Within r²SCAN+rVV10, Au3Rb8OBr3 (R-3m) is found to have an E_above_hull of 69 meV atom⁻¹, a cohesive energy of the solid of 2.76 eV per atom, a density of 4.10 g/cm^3 and an energy of formation including the spin-orbit interaction of -1.037 eV per atom.

Within LAK, AlCdZnRh4Ti (P4/mmm) (1/1 superlattice) is found to have a density of electronic states g(E) within roughly 0.4 eV on either side of the Fermi level of 0.244 states/eV per atom.